First-principles data

Within DFT (r2SCAN), Be2C2Si [#115] is found to have a formation energy of -0.3 eV per atom.
Within r²SCAN+U, CaNi2(PO4)2 [C2/c] is found to have a nearest neighbours (P–O) of 1.51 Å, a nearest neighbours (Ni–O) of 1.97 Å and a nearest neighbours (Ca–O) of 2.27 Å.
Within r²SCAN+rVV10, Nb2Te [#129] is found to have a calculated band gap of 0.0 eV.
As4BeSi2Zn (1 1 0) [#82] (terminated by BeSiAs2 over ZnSiAs2, from the bulk band edges) was studied in hybrid DFT (HSE06), where its surface electron affinity equals 3.8 eV.
Hg4O8SrZn3 [#166] was studied in MACE-MPA-0+D3(BJ) (machine-learned potential), where its bulk modulus equals 91 GPa.
tetragonal GeP [#107] was studied in DFT (r2SCAN), where its plasma energy equals 8.2 eV, its root mean square Fermi speed equals 1.52 ×10⁶ m/s, its states of both spins at Fermi level equals 0.20 per eV per atom, its electron phonon coupling lambda equals 0.36, its transport electron phonon coupling equals 0.41 and its phonon energy below which half of the transport coupling lies equals 27 meV.
Within a learned potential, a-Al25.1Si12.4O62.5 is found to have a density of 2.640 g/cm³, a number density of 78.494 atoms/nm³ and a mean coordination of the cations of 4.272.
Free carriers (electrons) in OsSbTe [#14] was studied in r²SCAN + spin-orbit coupling (remark: The undoped crystal's own electrons and holes change the coefficient by 10 μV/K or more up to 10¹⁹ per cm³ at 900 K, and the second set's often at heavier doping and lower temperature too. Those values hang on the gap, and on giving electrons and holes the same relaxation time. r2SCAN usually makes a gap too narrow. HSE06 gives these bands a gap of 1.34 eV), where its highest power factor over relaxation time (300 K) equals 6.8 ×10¹⁰ W/(m K² s), its highest power factor over relaxation time (600 K) equals 21 ×10¹⁰ W/(m K² s) and its highest power factor over relaxation time (900 K) equals 33 ×10¹⁰ W/(m K² s).
Within DFT (r2SCAN), BiTi [#221] is found to have a volume of 22 Å³ per atom.
Within r²SCAN+rVV10 with HSE06 band edges, Ge on P's site in orthorhombic SiP2 [Pbam] (site 4h at 0.11 0.61 0.5, in the growth that favours it most) (remark: further charges may be stable) is found to have a formation energy with Fermi level at valence band top (charge 0) of 0.80 eV and a formation energy with Fermi level at valence band top (charge -1) of 1.71 eV.
alpha-Sb2Zr (1 1 0) (terminated by a half layer of Sb over Sb) was studied in DFT (r2SCAN), where its tensile surface stress averaged over directions equals 0.7 N/m.
Within hybrid DFT (HSE06), the fluorine-scandium pair (F_O–Sc_Hf) in baddeleyite-type HfO2 is found to have a binding energy (positive if they attract) (Fermi level at mid-gap) of 0.54 eV, a binding energy (positive if they attract) (Fermi level at the conduction band's bottom) of 0.36 eV and a binding energy (positive if they attract) (between neutral defects) of 5.51 eV.
La4Te5Y [#139] was studied in r²SCAN+rVV10, where its resistivity times mean free path along worst axis equals 22.4 ×10⁻¹⁶ Ω m².
Within hybrid DFT (HSE06), NiNpO6Tb [#163] (remark: 4f levels left out) is found to have a calculated band gap of 2.5 eV.
Within DFT (r2SCAN), Cu4Sc2Zn5 [#69] is found to have a colour CIELAB (L*) of 82, a colour CIELAB (a*) of 0.00, a colour CIELAB (b*) of 10 and a colour CIELAB (C*) of 10.
Within HSE06 + spin-orbit coupling, hole transport in beta-NaO3V [#62] (remark: The holes are so heavy that they may hop rather than move in bands, which the calculation assumes) is found to have a Seebeck coefficient at 300 K (doping 1e+18 per cm³) of 805 μV/K, a Seebeck coefficient at 300 K (doping 1e+19 per cm³) of 607 μV/K, a Seebeck coefficient at 300 K (doping 1e+20 per cm³) of 409 μV/K and a Seebeck coefficient at 300 K (doping 1e+21 per cm³) of 215 μV/K.
Al2Pd2Sc [#12] was studied in DFT (LDA), where its volume equals 16 Å³ per atom.
Within MACE-MPA-0 (machine-learned potential), Co5Au [Cmmm] is found to have a bulk modulus of 180 GPa.
Within DFT (r2SCAN), AgF6GaTl2 [#225] is found to have a mean Bader charge (Tl) of 0.90 e, a mean Bader charge (Ag) of 0.81 e, a mean Bader charge (Ga) of 2.18 e and a mean Bader charge (F) of -0.80 e.
C26H10N4S4 [#2] was studied in r²SCAN+rVV10, where its electrons per atom (filled shells, C 2p) equals 2.7, its band centre from the valence band top (filled shells, C 2p) equals -5.50 eV, its electrons per atom (filled shells, H 1s) equals 0.7, its band centre from the valence band top (filled shells, H 1s) equals -6.67 eV, its electrons per atom (filled shells, N 2p) equals 3.5 and its band centre from the valence band top (filled shells, N 2p) equals -4.10 eV.
Within DFT (r2SCAN), Au2In3PtScY2 [#38] is found to have a calculated band gap with spin-orbit coupling of 0.00 eV.
Zr5InSn3 [P63/mcm] was studied in DFT (r2SCAN), where its absorption of a small sphere in water (400 to 700 nm) equals 14 μm²/μm³ and its absorption of a small sphere in water (700 to 1350 nm) equals 5.2 μm²/μm³.
A zirconium-on-yttrium substitution (Zr_Y) in YAB (Al3B4O12Y) [#155] (growth conditions most conducive to defect formation) was studied in r²SCAN with HSE06 band edges, where its formation energy with Fermi level in mid gap equals 0.46 eV.
Within MS1, O8U3 [#65] (ε_biax = +0.75% in the (010) plane) (remark: doubtful) is found to have a density of states within about 0.4 eV of the Fermi level of 0.396 states/eV per atom and a spin polarisation near the Fermi level of 93.36 %.